Zn2MoO4(TeO3) (P2_1, no. 4), Mo-on-Te antisite defect by DD-RSH-CAM => (2+/+) double donor level above the valence band 3.08 eV, (2+/+) double donor level below the conduction band 3.09 eV, (+/0) donor level above the valence band 4.05 eV, (+/0) donor level below the conduction band 2.12 eV, (0/-) acceptor level above the valence band 4.91 eV, (0/-) acceptor level below the conduction band 1.26 eV
ZnGa2GeN4 (I-42m, no. 121), C replacing N by DD-RSH-CAM => (+/0) donor level above the valence band 0.14 eV, (+/0) donor level below the conduction band 3.29 eV, (0/-) acceptor level above the valence band 1.69 eV, (0/-) acceptor level below the conduction band 1.74 eV
AgCd2GaS4 (I-42m), In on Cd's site by r²SCAN with HSE06 band edges => (+/0) donor level above the valence band 2.07 eV, (+/0) donor level below the conduction band 0.03 eV
magnesium tin nitride (I-42d, no. 122), Sn self-interstitial by r²SCAN with HSE06 band edges (remark: further charges may be stable) => (+/0) donor level above the valence band 2.15 eV, (+/0) donor level below the conduction band 0.03 eV
zirconium dioxide (Pca2_1, no. 29), Cr replacing Zr by r²SCAN with HSE06 band edges => (-/2-) double acceptor level above the valence band 4.44 eV, (-/2-) double acceptor level below the conduction band 1.06 eV
NiAs-type magnesium telluride (P6_3/mmc, no. 194), vacant Te site by r²SCAN+rVV10 with HSE06 band edges (remark: further charges may be stable) => (2+/+) double donor level above the valence band 1.38 eV, (2+/+) double donor level below the conduction band 0.13 eV
ordered W0.5Mo0.5S2 (Cmm2, no. 35), S-on-W antisite defect by HSE => (0/-) acceptor level above the valence band 0.75 eV, (0/-) acceptor level below the conduction band 0.78 eV, (-/2-) double acceptor level above the valence band 1.40 eV, (-/2-) double acceptor level below the conduction band 0.13 eV
GaS (R-3m), Br on S's site by r²SCAN+rVV10 with HSE06 band edges (remark: further charges may be stable) => (+/-) transition level above the valence band 1.74 eV, (+/-) transition level below the conduction band 0.68 eV
Bi2O2(SeO4) (Ccce), N on O's site, site 16i at 0.16 0.18 0.41 by r²SCAN with HSE06 band edges (remark: further charges may be stable) => (3+/-) transition level above the valence band 1.86 eV, (3+/-) transition level below the conduction band 1.67 eV
Cu2CdGeTe2Se2 (Fmm2, no. 42), vacant Cd site by r²SCAN+rVV10 with HSE06 band edges => (0/-) acceptor level above the valence band 0.03 eV, (0/-) acceptor level below the conduction band 0.58 eV, (-/2-) double acceptor level above the valence band 0.12 eV, (-/2-) double acceptor level below the conduction band 0.49 eV
rutile HfO2 (P42/mnm), interstitial Hf by HSE (remark: further charges may be stable) => (+/0) donor level above the valence band 4.78 eV, (+/0) donor level below the conduction band 0.85 eV, (0/3-) transition level above the valence band 5.29 eV, (0/3-) transition level below the conduction band 0.35 eV, (3-/4-) transition level above the valence band 5.29 eV, (3-/4-) transition level below the conduction band 0.35 eV
Na2LuMoO4(PO4) (Ibca, no. 73), O self-interstitial by r²SCAN with HSE06 band edges => (2+/+) double donor level above the valence band 0.48 eV, (2+/+) double donor level below the conduction band 5.23 eV, (+/0) donor level above the valence band 1.51 eV, (+/0) donor level below the conduction band 4.21 eV, (0/-) acceptor level above the valence band 3.29 eV, (0/-) acceptor level below the conduction band 2.42 eV